{"formula": "FeV3", "sg": "Pm-3n, #223", "xc": "DFT (PBEsol)", "magnetic moment [μB per formula unit]": 0.00}
{"formula": "InTh2Ge2", "sg": "P4/mbm, #127", "xc": "DFT (r2SCAN)", "magnetic moment [μB/formula unit]": 0.00}